DFT-r2SCAN gives CoBaGe2 (Cmcm, No. 63) an intraband plasma frequency of 2.49 eV, a √⟨v_F²⟩ of 3.64 ×10⁵ m/s, a ρ0λ product of 30.7 ×10⁻¹⁶ Ω m², a minimum unscreened plasma frequency of 1.08 eV, a Drude plasma energy (maximum over directions) of 3.72 eV and a best-axis ρλ of 13.5 ×10⁻¹⁶ Ω m².

r2SCAN+U gives CrMgRb2F6 (I4/mmm, No. 139) a cell volume per atom of 14 Å^3/atom.

PBE0 gives C on O's site next to interstitial Cu in alpha-quartz SiO2 (P3221) (remark: C_O–Cu_i(+3) may not be converged; the host may rearrange around C_O–Cu_i(+3)) a transition level ε(+3/+2) measured from the VBM of 0.84 eV.

DFT-r2SCAN predicts that InPt3Mg2La3 (Amm2, No. 38) has a real dielectric function ε1(633 nm) of -4.7 and an imaginary relative permittivity (2nk) at 633 nm of 19.